pyrite-type OsS2 (Pa-3, no. 205) by r2SCAN meta-GGA -> unit cell volume 179.3 Å³, number of formula units Z 4
Ru2NbTi (P4/mmm, no. 123) by DFT (PBE) -> cell volume V 61.17 Å³, number of atoms in the cell 4
MgMoSe4 (C2/c) by r2SCAN+rVV10 -> unit cell volume 587.6 Å³, number of atoms in the cell 24, volume per atom 24.48 Å³
AlAs (Cmc21) by GFN1-xTB (tight binding) -> unit cell volume (Z = 4) 173.5 Å³